DFT results

Formula; Space group; Method; Result
TiAgGa; P4/nmm; HSE06 hybrid DFT; volume of the conventional unit cell (6 atoms) 99.56 Å³
Ti₃PdAl₂C; Fd3̄m; r2SCAN meta-GGA; unit cell volume (112 atoms) 1569 Å³
In₄PN₃; P6₃mc; r2SCAN meta-GGA; "conventional cell volume (16 atoms) 284.8 Å³; volume per atom 17.80 Å³"
Cs₂CdP₂O₇; Pnma; r2SCAN meta-GGA; "unit cell volume 907.7 Å³; number of formula units Z 4"